{"compound": "RuTc", "space_group": "P-6m2", "method": "r²SCAN", "ρλ along the worst axis [×10⁻¹⁶ Ω m²]": 5.39}
{"compound": "Ga6Pd", "space_group": "Cmcm", "method": "r²SCAN", "ρλ along the worst axis [×10⁻¹⁶ Ω m²]": 18.0}